Calculated properties

r²SCAN gives Ge1 Ni1 Y2 (space group P2_1/m) a Ge 4p PDOS per atom integrated over occupied states of 3.3 and an occupied Ge 4p band centre relative to E_F of -2.39 eV.

r²SCAN predicts that Ba5Ga2As (space group I4/mcm) has a Ba 5p PDOS per atom integrated over occupied states of 6.0, an occupied Ba 5p band centre relative to E_F of -14.41 eV, a Ga 4s PDOS per atom integrated over occupied states of 1.5, an occupied Ga 4s band centre relative to E_F of -5.66 eV, a Ga 4p PDOS per atom integrated over occupied states of 3.1 and an As 4s PDOS per atom integrated over occupied states of 1.8.